4H-BaRuO3 (P63/mmc) / PBE / unit cell volume (20 atoms) 282.6 Å³
WAl2C2 (P-6m2) / r2SCAN / unit cell volume (Z = 1) 58.05 Å³
K2Pd(SCN)4 (P2_1/c) / r2SCAN / unit cell volume (Z = 2) 611.1 Å³
Pd2TeSe6 (P-31m) / r2SCAN / unit cell volume (9 atoms) 197.9 Å³